compound	space group	system	functional	remark	result	lab value
cubic ordered Sr0.25Ca0.75O	Pm-3m	oxygen self-interstitial	r2SCAN with HSE06 band edges	further charges may be stable	E_ZPL (hole capture, initial charge -2) 2.84 eV; relaxation energy for hole capture in charge state -2 1.25 eV; mean phonon energy of the q → q + 1 hole-capture transition with q = -2 47 meV; Huang–Rhys factor (lower bound) for hole capture in the -2 charge state 26.8; ΔE_b (classical, nonradiative hole capture, q = -2) 0.51 eV; luminescence peak if a centre of charge -2 captures a hole radiatively 1.59 eV	-
CuAu-ordered copper indium disulfide	P-4m2	n-type carriers	r2SCAN with spin–orbit coupling	The undoped crystal's own electrons and holes change the coefficient by 10 μV/K or more up to 10¹⁸ per cm³ at 600 K and up to 10¹⁹ at 900 K, and the second set's often at heavier doping and lower temperature too. Those values hang on the gap, and on giving electrons and holes the same relaxation time. r2SCAN usually makes a gap too narrow. HSE06 gives these bands a gap of 1.12 eV	maximum PF/τ at 300 K 1.1 ×10¹⁰ W/(m K² s); maximum PF/τ at 600 K 3.1 ×10¹⁰ W/(m K² s); maximum PF/τ at 900 K 6.4 ×10¹⁰ W/(m K² s)	-
triclinic BaSrSi4O4N4	P1	-	r²SCAN	-	valence-band separation E_v1 − E_v2 0.30 eV	-
Y3Te2S	I4/mmm	-	r2SCAN+rVV10	-	average Y Bader charge 1.62 e; average Te Bader charge -1.51 e; average S Bader charge -1.84 e	-
orthorhombic IrCuC4	Cmmm	at the lattice parameters of IrCuO4	N12	-	calculated bandgap 0.00 eV	-
monoclinic La8Co3Pt2	C2/m	-	r²SCAN	-	density of states at the Fermi energy including spin-orbit interaction 0.70 per eV per atom; cohesive energy per atom with spin-orbit coupling (SOC) 4.54 eV/atom	-
trigonal CsCdYF6	P312	-	HSE06	-	softest optical mode frequency at q = 0 (negative if unstable) 52.54 1/cm	-
2H-WS2	P63/mmc	start: r²SCAN	G0W0 from r2SCAN	-	lowest direct E_g^QP (G0W0 from r2SCAN) 2.26 eV; energy difference between the lowest direct and fundamental quasiparticle gaps (G₀W₀, r²SCAN starting point) 0.70 eV	smallest direct gap 1.98 eV (300 K, A exciton transition energy, exciton binding not added)
(1 0 0)-oriented tetragonal Rh2In2Sn surface	P4/mbm	10.6 Å thick film	v2-sregTM	-	work function φ 4.46 eV	-
orthorhombic LaO2	Cmcm	-	r²SCAN	-	largest local moment 0.75 μ_B; μ_0M_s 0.28 T; E(lowest non-FM order) − E(FM) 15 meV per magnetic atom	-
PbZrO3 (100)/c-BN (110)	-	-	r2SCAN+rVV10	-	work of separation W_sep 0.69 J m⁻²; smallest cross-interface atomic separation 1.40 Å; interface dipole (ID) -0.59 eV	-
orthorhombic Cd2Mg3S3Se2	Imm2	biaxially strained by -1.6% in the (010) plane	r²SCAN	-	orientationally averaged effective hole mass (harmonic average) 0.552 m_e; E_strained − E_unstrained 3.621 meV/atom; direction-averaged in-plane stress σ_ip (positive for tension) -1.368 GPa	-
tetragonal Nb9VO25	I-4	n-type carriers	r2SCAN with spin–orbit coupling	-	Seebeck coefficient α for a doping density of 1e+18/cm³ at 900 K -682 μV/K; Seebeck coefficient α for a doping density of 1e+19/cm³ at 900 K -484 μV/K; Seebeck coefficient α for a doping density of 1e+20/cm³ at 900 K -287 μV/K; Seebeck coefficient α for a doping density of 1e+21/cm³ at 900 K -112 μV/K	-
rhombohedral ordered Hg0.6Zn0.4S	R3m	-	HSE06	-	atomic volume 23.5 Å^3/atom	-
Al6Te2Se3S	P3m1	-2% biaxial strain in the (0001) plane	HSEsol	-	calculated bandgap 1.21 eV	-
monoclinic VTeSe4	C2/m	2D sheet, 3-layer stack	rVV10	-	electronic density of states near the Fermi level (within about 0.2 eV) 0.370 states/eV per atom; degree of spin polarisation around E_F 72.53 %; maximum atom-resolved spin moment 1.321 μ_B	-
Na2AuBi	Cmcm	-	HSE06 with spin–orbit coupling	-	relaxation-time-normalized electrical conductivity of the undoped crystal parallel to the a axis at 300 K 0.0012 ×10¹⁸ per Ω m s; relaxation-time-normalized electrical conductivity of the undoped crystal parallel to the a axis at 600 K 0.11 ×10¹⁸ per Ω m s; relaxation-time-normalized electrical conductivity of the undoped crystal parallel to the a axis at 900 K 0.59 ×10¹⁸ per Ω m s; σ_b/τ (undoped, 300 K) 0.00025 ×10¹⁸ per Ω m s; σ_b/τ (undoped, 600 K) 0.052 ×10¹⁸ per Ω m s; σ_b/τ (undoped, 900 K) 0.54 ×10¹⁸ per Ω m s	-
hexagonal GST-124	-	valence-band holes	r2SCAN with spin–orbit coupling	The undoped crystal's own electrons and holes change the coefficient by 10 μV/K or more up to 10¹⁸ per cm³ at 300 K, up to 10¹⁹ at 600 K and up to 10²⁰ at 900 K, and the second set's often at heavier doping and lower temperature too. Those values hang on the gap, and on giving electrons and holes the same relaxation time. r2SCAN usually makes a gap too narrow. HSE06 gives these bands a gap of 0.21 eV	Seebeck coefficient α for a doping density of 1e+18/cm³ at 600 K 78 μV/K; Seebeck coefficient α for a doping density of 1e+19/cm³ at 600 K 210 μV/K; Seebeck coefficient α for a doping density of 1e+20/cm³ at 600 K 179 μV/K; Seebeck coefficient α for a doping density of 1e+21/cm³ at 600 K 61 μV/K	-
hexagonal CoAuS2	P63/mmc	-	r2SCAN with spin–orbit coupling	The undoped crystal's own electrons and holes change the coefficient by 10 μV/K or more up to 10¹⁹ per cm³ at 600 K and up to 10²⁰ at 900 K, and the second set's often at heavier doping and lower temperature too. Those values, of which some even have their sign reversed, hang on the gap, and on giving electrons and holes the same relaxation time. r2SCAN usually makes a gap too narrow. HSE06 gives these bands a gap of 1.17 eV	electrical conductivity per relaxation time σ/τ of the undoped material at 300 K 0.00066 ×10¹⁸ per Ω m s; electrical conductivity per relaxation time σ/τ of the undoped material at 600 K 0.15 ×10¹⁸ per Ω m s; electrical conductivity per relaxation time σ/τ of the undoped material at 900 K 1.2 ×10¹⁸ per Ω m s	-
amorphous Ta44Si31Hf25 oxide	-	-	r2SCAN+rVV10	a learned potential made the glass	material density 6.258 g/cm^3; tensile modulus 84.802 GPa; mean coordination of the cations 5.188; mean bond length 1.910 Å; energy of formation from the elements -3.152 eV/atom	-
(1 1 0)-oriented tetragonal MoNiCu2 surface	P4mm	3.7 Å thick film	r²SCAN	-	work function φ 4.54 eV	-
rhombohedral ordered Ga1.5Al0.5O3	R-3	-	r²SCAN	-	magnetic moment 0.00 μB per atom	-
tetragonal ordered HgTe0.5Se0.5	P-4m2	-	r2SCAN+rVV10	-	ε_2^inter(3 eV) 7.7; ε_2^inter(5 eV) 8.6	-
tetragonal Hf4CoAu	P4/mmm	-	r²SCAN	-	D(E_F) 0.65 per eV per atom	-
ZrIr3 (111)/Sr3SiO5 (110)	-	-	r2SCAN+rVV10	this method failed a lab check: work of separation	work of separation W_sep 1.54 J m⁻²	-
cubic thorium hexaboride	Pm-3m	-	r²SCAN	-	real part ε_1 of the complex permittivity for 633 nm light -1.2; imaginary part of the dielectric function at 633 nm 5.9	-
hexagonal Zr4GaAlC2	P-6m2	-	r²SCAN	-	reflectance (λ = 450 nm) 47 %; reflectance (λ = 550 nm) 42 %; reflectance (λ = 633 nm) 48 %; reflectance (λ = 650 nm) 49 %	-
orthorhombic TiAuZnGa	Pmmm	-	GGA-PBEsol	-	calculated bandgap 0.00 eV	-
orthorhombic AgBi2InSe5	Cmc21	-	r2SCAN shifted to the HSE06 gap with spin–orbit coupling	-	calculated absorption onset relative to the band gap 0.22 eV; direct absorption onset at α = 10 μm⁻¹ 1.94 eV; α_dir(589 nm) 17 per μm; ideal solar conversion efficiency of a 0.5 micron thick PV cell without phonon-assisted absorption 27.3 %	-
monoclinic monocalcium gallate	P21/c	calculated at 300 K	r²SCAN	-	a-axis lattice thermal conductivity 2.0 W m⁻¹ K⁻¹; κ_L,b 2.1 W m⁻¹ K⁻¹; lattice thermal conductivity along [001] 2.3 W m⁻¹ K⁻¹	-
cubic Pd3In7	Im-3m	calculated at 300 K	r²SCAN	-	median phonon mean free path for heat conduction 43 nm; κ-weighted median phonon speed 1.9 km s⁻¹; thermal-conductivity-weighted median phonon lifetime 21 ps	-
(1 0 0)-oriented cubic KTl2ScF6 surface	Fm-3m	-	r²SCAN	-	specific surface energy 0.23 J m⁻²	-